Crystal  Symmetry  Method  Remark  Result
Bi₃InS₆  P2₁/m, No. 11  r2SCAN+rVV10  -  total spin moment per formula unit 0.00 μB
PaOsB₄  Cmmm, No. 65  DFT (r2SCAN)  -  total magnetic moment 0.00 μB per formula unit
ScTa₂Fe  P4/mmm, No. 123  DFT-PBE  another spin order may be lower  total magnetic moment 0.89 μB per formula unit
Rb₂NiBr₅  I4mm, No. 107  DFT (r2SCAN)  -  total magnetic moment 1.00 μB per formula unit